According to r2SCAN, Nb3Ir deposited on a-SiO2 (remark: a learned potential made the glass) has an effective gate work function φm,eff of 4.038 eV and a work function Φ of the detached electrode of 3.883 eV.
According to r2SCAN, ScZrFeRh (space group P4mm) has a resistivity–mean free path product along the worst axis of 22.5 ×10⁻¹⁶ Ω m².
At the r2SCAN level, Ti2Os3Si (space group Immm) shows a volume of 13.9 Å3/atom.
At the r2SCAN level, orthorhombic BaSrSi (space group Pnma) shows a F_vib including zero-point energy at 50 K of 20 meV/atom, a F_vib including zero-point energy at 100 K of 12 meV/atom, a F_vib including zero-point energy at 200 K of -16 meV/atom, a F_vib including zero-point energy at 298 K of -56 meV/atom, a F_vib including zero-point energy at 600 K of -224 meV/atom and a F_vib including zero-point energy at 1000 K of -506 meV/atom.
At the r2SCAN level, Cs2B12H12 (space group Fm-3) shows an average on-site IFC (Cs) of 26 N/m, an average on-site IFC (B) of 443 N/m and an average on-site IFC (H) of 149 N/m.
According to r²SCAN+rVV10, monoclinic C15H11ClO2 (space group P2_1) has a density-of-states mass of conduction electrons of 4.3 mₑ, a Nc at room temperature of 2.3e+20 cm⁻³, a gap to the next-higher conduction band of 0.04 eV, a mh* of 7.9 mₑ, a DOS effective mass m*_DOS (holes) of 8.7 mₑ and a valence-band effective DOS at room temperature of 6.5e+20 cm⁻³.
At the r²SCAN+U level, monoclinic Ni(VO)2(PO4)2 (space group P2_1/c) shows an absolute value of eQV_zz/h at the vanadium nucleus of 9.06 MHz, a V NQR frequency ν_NQR (highest line) of 1.93 MHz, a P-site Vzz of -1.46 ×10²¹ V/m² and a ηQ(P) of 0.76.
According to GFN1-xTB (tight binding), a sheet of GaB3N2P2 has a computed band-gap energy of 1.43 eV.
At the r2SCAN level, tetragonal SrAu8Al4 (space group I4/mmm) shows a Fermi-level density of states of 0.33 per eV per atom.
At the HSE06 with independent particles level, MoO3 (space group Pmc21) (wavelength: 193) shows an α_HSE06(193 nm) of 119.29 per μm, an ε∞ (HSE06-IPA) of 5.13 and an Abbe value based on the HSE06 electronic structure of 16.2. Experimentally, MoO3 (Pnma) has an electronic permittivity of 5.31.
According to r²SCAN+rVV10 with dielectric-dependent hybrid r²SCAN band edges, the InGaAs2(100) [zincblende (110)]/ZnSnAs2(110) heterojunction (remark: not checked against measurements) has a band offset VBM(InGaAs2) − VBM(ZnSnAs2) of -0.02 eV and a band offset CBM(InGaAs2) − CBM(ZnSnAs2) of -0.05 eV.
At the HSE06 level, a statistically disordered mixed crystal of Pb0.867Cd0.133S (space group Fm-3m) shows a computed band gap with SOC of 0.78 eV and a computed bandgap bowing coefficient b of 0.67 eV.
According to r²SCAN+D4+SOC, cubic Cs2NaNF6 (space group Fm-3m) has a computed min. direct gap of 3.270 eV.
According to r²SCAN+rVV10, triclinic KCuSbCl6 (space group P1) has a hole effective mass at 14 degrees from the crystallographic c direction of 4.7 mₑ, a hole eff. mass (24° from [111]) of 6.5 mₑ and a hole eff. mass (21° from [1−11]) of 15 mₑ.
According to r²SCAN+U shifted to the HSE06 gap, rhombohedral Sr6YFe(BO3)6 (space group R-3) has a RI (long-wavelength limit) of 1.75, an ε∞ of 3.06, a n at 589 nm of 1.77, a birefringence in the long-wavelength limit of 0.016, a birefringence at 589 nm of 0.017 and an Abbe number of 41.
At the r2SCAN level, Ni12AlSb3 (space group P4/mmm) shows a real part of the dielectric constant at a wavelength of 633 nm of -12 and an imaginary permittivity ε″ at 633 nm of 23.
At the SOGGA level, monoclinic TaNbAs2P2 (space group Cm) shows a volume of 16.4 Å3/atom.
According to r2SCAN, the (001) surface of Ag5Au5Zn2 (space group C2/m) has a surface energy of 1.02 J/m2.
At the RPA@r²SCAN level, wurtzite boron nitride shows an energy difference ΔE with respect to the P63/mmc phase of 9.75 meV/atom.
At the PBEsol, at the ground state's structure level, GdTa3O9 (space group P21/m) shows a predicted Ce³⁺ 5d level position below the host CBM of -0.17 eV.
At the r²SCAN+rVV10 level, the interface between Ca(111) and LaScO3(100) (remark: this method failed a lab check: a work of adhesion's change between two substrates) shows a work of separation W_sep of 1.25 J/m2, a work of adhesion Wad (at most 2γ_metal) of 1.12 J/m2 and a wetting angle θ of 0 degrees.
According to r2SCAN, hexagonal ZrFe5 (space group P6/mmm) has an interband part of Im ε(ω) at a photon energy of 3 eV of 17 and an interband part of Im ε(ω) at a photon energy of 5 eV of 7.6.
At the r²SCAN+rVV10 level, YZnPS (space group R-3m) shows an elastic stiffness constant C11 of 129 GPa, an elastic stiffness constant C12 of 41.1 GPa, an elastic stiffness constant C13 of 22.2 GPa, an elastic stiffness constant C33 of 42.0 GPa, an elastic stiffness constant C44 of 13.2 GPa and an elastic stiffness constant C14 of -1.6 GPa.
At the HSE06+SOC level, tetragonal CaSn2S3 (space group I4/mmm) shows a 300 K intrinsic carrier concentration of 1.5e+15 cm⁻³, a 600 K intrinsic carrier concentration of 4e+17 cm⁻³ and a 900 K intrinsic carrier concentration of 3.3e+18 cm⁻³.
According to r2SCAN, RhRuSe4 (space group P21/c) has a plasma frequency of 2.50 eV, a root-mean-square Fermi velocity of 2.81 ×10⁵ m/s, an interconnect figure of merit ρλ of 24.0 ×10⁻¹⁶ Ω m², a lowest plasma frequency ωp of 2.13 eV, a maximum plasma frequency of 2.68 eV and a product of resistivity and electron mean free path along the most favourable axis of 21.6 ×10⁻¹⁶ Ω m².
At the vdW-DF-cx level, rhombohedral Bi2SnTe4 (space group R-3m) shows a work function difference ΔΦ between the two faces of a free-standing layer of 0.00 eV.
According to HSE06, a complex of sulfur substituting for oxygen and silicon substituting for gallium in β-gallium oxide (space group C2/m) has an E_bind for Fermi energy at mid-gap (positive means attraction) of -0.49 eV, an E_bind for Fermi energy at the conduction band edge (positive means attraction) of -0.49 eV and an E_bind for neutral pair from neutral constituents (positive means attraction) of -0.49 eV.
At the r2SCAN level, cubic VIrSn (space group F-43m) shows a hydrostatic pressure coefficient of the energy gap of -1.2 meV/GPa, a computed change in band gap per unit volumetric strain of 0.21 eV, a computed aV (lowest direct gap) of -1.18 eV and an inverse volume compressibility of 180 GPa.
According to HSE06, trigonal HgZnSSe (space group P3m1) (+3% equibiaxial strain in (0001)) has a computed min. direct gap of 0.867 eV.
According to SevenNet-l3i5 (machine-learned potential), rhombohedral HfTi2Cr2N5 (space group R3m) has a bulk modulus K of 201 GPa.
According to TASK, CsK3Se2 (space group P-4m2) has an electron effective mass m* of 0.41 mₑ.
According to r²SCAN+U, trigonal CsFe(SO4)2 (space group P-3m1) has a magnetic moment of 0.00 μB/atom.